Calculations on PdNi2Ga (P4/mmm) (+1.6% biaxial strain parallel to (110)) with hybrid DFT (HSE06) (remark: doubtful: it relaxed to a cell whose proportions differ from the given one's by over 8%; without LO-TO splitting) yield a highest zone-center phonon frequency of 238 cm-1.

With DFT (r2SCAN), we obtain for Li4P2S6 (P-3m1) a vibrational free energy (50 K) of 50 meV/atom, a vibrational free energy (100 K) of 48 meV/atom, a vibrational free energy (200 K) of 37 meV/atom, a vibrational free energy (298 K) of 16 meV/atom, a vibrational free energy (600 K) of -86 meV/atom and a vibrational free energy (1000 K) of -279 meV/atom.

Calculations on O on the Se site in Ga2TeSe4 (I4/m) with r2SCAN+rVV10 with HSE06 band edges (remark: further charges may be stable) yield a transition level above valence band (+1/0) of 0.01 eV, a transition level below conduction band (+1/0) of 2.19 eV, a transition level above valence band (0/-2) of 2.00 eV and a transition level below conduction band (0/-2) of 0.20 eV.

With DFT (r2SCAN), we obtain for YRuPdSi2 (I-4m2) a reflectance (450 nm) of 40 %, a reflectance (550 nm) of 53 %, a reflectance (633 nm) of 61 % and a reflectance (650 nm) of 61 %.

Calculations on Zr5Al3 (I4/mcm) (-2.25% [001] uniaxial strain) with DFT (PBEsol) yield an energy relative to the unstrained cell of 5.256 meV/atom and a uniaxial stress, positive in tension of -3.627 GPa.

With r2SCAN with HSE06 band edges, we obtain for a N antisite on the Si site in Ba2Si5N8 (Pmn21) (Wyckoff position 2a at (0, 0.95, 0.69), chemical potentials most favourable to the defect) (remark: further charges may be stable) a formation energy with Fermi level at valence band top (charge +1) of 7.31 eV, a formation energy with Fermi level at valence band top (charge 0) of 8.36 eV and a formation energy with Fermi level at valence band top (charge -1) of 11.47 eV.

Calculations on Pd8Bi2S (Immm) with DFT (r2SCAN) yield a nearest neighbours (Pd–S) of 2.29 Å, a nearest neighbours (Pd–Pd) of 2.75 Å and a nearest neighbours (Pd–Bi) of 2.83 Å.

With DFT (r2SCAN), we obtain for AgTi4S8 (C2/m) a field gradient Vzz (Ag) of -1.75 ×10²¹ V/m² and a field gradient's asymmetry (Ag) of 0.51.

With r2SCAN+rVV10, we obtain for C18H10FeN6Ni (Pnnm) a mean Bader charge (Fe) of 1.40 e, a mean Bader charge (Ni) of 0.79 e, a mean Bader charge (C) of 0.27 e and a mean Bader charge (N) of -1.39 e.

With DFT (r2SCAN), we obtain for YNi2Si2 (I4/mmm) an electron phonon coupling lambda of 0.38, a three lowest branches share of lambda of 36 %, a superconducting temperature of 0.26 K, a superconducting temperature anisotropic of 0.32 K, a superconducting temperature by McMillan's formula of 0.30 K and a superconducting temperature by Allen and Dynes formula of 0.30 K.

Calculations on a (110) film of VNi5 (about 9 Å thick ({311} on the underlying cubic axes)) with DFT (r2SCAN) yield a density of states within about 0.2 eV of the Fermi level of 0.996 states/eV per atom.

Calculations on Ba3Zn6Si4TeO20 (C2/m) with r2SCAN shifted to the HSE06 gap yield a refractive index at long wavelengths of 1.75, an electronic permittivity of 3.05, a refractive index at 589 nm of 1.77, a birefringence at long wavelengths of 0.026, a birefringence at 589 nm of 0.027 and a Abbe number of 54.

Calculations on Eu6Mg7H26 (C2/m) with DFT (r2SCAN) yield a volume of 11 Å³/atom.

With r2SCAN+rVV10, we obtain for Sn3As4 (P-43m) (remark: without LO-TO splitting) a highest zone-center phonon frequency of 227 cm-1.

With DFT (r2SCAN), we obtain for CaMgO2 (Pmmn) a shear modulus of 92.7 GPa, a Young's modulus of 226 GPa, a Poisson ratio of 0.22, a density of 3.46 g/cm³, a hydrostatic bulk modulus of 135 GPa and a universal anisotropy index of 0.06.

Calculations on L12 VCo3 (absolute temperature 300 K) with DFT (r2SCAN) yield a cubic forces at classical thermal displacements percent of harmonic of 14, a four phonon percent of heat carrying phonons scattering of 21 and a tunnelling percent of conductivity of 1.